{"formula": "CsVSe2", "sg": "C2/c", "xc": "SevenNet-l3i5 (machine-learned potential)", "unit cell volume [Å³]": 565.0, "number of atoms in the cell": 16, "volume per atom [Å³]": 35.32}
{"formula": "Cs4BeBi2", "sg": "R-3m", "xc": "HSE", "volume of the unit cell (hexagonal axes) [Å³]": 1120, "number of atoms in the cell": 21}
{"formula": "Nb2V3Al", "sg": "R-3m", "xc": "HSE", "volume of the conventional unit cell (hexagonal axes) [Å³]": 270.1, "number of atoms in the cell": 18, "volume per atom [Å³]": 15.01}
{"formula": "LiMn2F6", "sg": "C2", "xc": "r²SCAN", "unit-cell volume (Z = 2) [Å³]": 201.6}
{"formula": "BaCo2GeO6", "sg": "Pbcm", "xc": "r2SCAN+U", "volume of the conventional unit cell [Å³]": 519.6, "number of atoms in the cell": 40}
{"formula": "SnGeAs2", "sg": "P3m1", "xc": "PBE+D3(BJ)", "unit cell volume [Å³]": 117.4, "number of formula units Z": 1}
{"formula": "LuIn3", "sg": "Pm-3m", "xc": "PET-OMAD-S (machine-learned potential)", "unit cell volume (4 atoms) [Å³]": 92.90, "volume per atom [Å³]": 23.22}
{"formula": "Pb6SnSTe6", "sg": "R3m", "xc": "GFN1-xTB (tight binding)", "volume of the conventional unit cell (hexagonal axes, 42 atoms) [Å³]": 1188, "volume per atom [Å³]": 28.28}
{"formula": "K3H2F", "sg": "P-3m1", "xc": "r2SCAN+D3(BJ)+SOC", "unit cell volume (6 atoms) [Å³]": 123.0, "volume per atom [Å³]": 20.51}
{"formula": "YScZr2As4", "sg": "P2/m", "xc": "r²SCAN", "unit cell volume (8 atoms) [Å³]": 170.6}
{"formula": "GaVO4", "sg": "I-4", "xc": "GGA-PBEsol", "cell volume [Å³]": 244.4, "number of atoms in the cell": 12}
{"formula": "Sr3VPO8", "sg": "R3m", "xc": "r2SCAN+D3(BJ)-ATM", "volume of the unit cell (hexagonal axes, 39 atoms) [Å³]": 519.1}
{"formula": "Ta2O5 (ditantalum pentoxide)", "sg": "C2/m", "xc": "TPSS", "volume of the conventional unit cell (Z = 2) [Å³]": 261.0}
{"formula": "SrMg3SiN4", "sg": "I41/a", "xc": "AM05", "unit cell volume [Å³]": 1801, "number of formula units Z": 16}
{"formula": "WMoSi2C4", "sg": "P3m1", "xc": "r²SCAN", "unit cell volume [Å³]": 91.89, "number of formula units Z": 1, "volume per atom [Å³]": 11.49}
{"formula": "CuGeBi2", "sg": "I-42d", "xc": "MACE-MPA-0 (machine-learned potential)", "unit-cell volume [Å³]": 486.0, "number of atoms in the cell": 16}
{"formula": "Hg2ZnO3", "sg": "Cc", "xc": "r2SCAN+rVV10", "unit cell volume [Å³]": 355.0, "number of atoms in the cell": 24}
{"formula": "Cd4Se3Te", "sg": "Cm", "xc": "LAK", "volume of the unit cell [Å³]": 514.6, "number of formula units Z": 2}
{"formula": "ZnAl2S4 (zinc aluminum sulfide)", "sg": "P2_1/m", "xc": "r2SCAN+rVV10", "cell volume (Z = 2) [Å³]": 275.4, "volume per atom [Å³]": 19.67}
{"formula": "Cu2Ti", "sg": "Cmcm", "xc": "BEEF-vdW", "unit cell volume (Z = 4) [Å³]": 164.1}
{"formula": "Ag2CuIn2", "sg": "I4mm", "xc": "vdW-DF3-opt1", "conventional cell volume [Å³]": 184.2, "number of atoms in the cell": 10}
{"formula": "Rb2TeCl2Br4", "sg": "I4/m", "xc": "HSE", "conventional cell volume (18 atoms) [Å³]": 637.7}
{"formula": "SrAl2HfO6", "sg": "R32", "xc": "DFT-LDA", "unit cell volume (hexagonal axes) [Å³]": 296.0, "number of atoms in the cell": 30}
{"formula": "Hf2TiCoV4Ge4", "sg": "Amm2", "xc": "r²SCAN", "unit-cell volume (24 atoms) [Å³]": 372.8}